DFT results

CoAgTe4 [P2/m], at 1.5 GPa by DFT (r2SCAN) => longest Co bond length in the first coordination shell 2.583 Å, volume change -4.043 %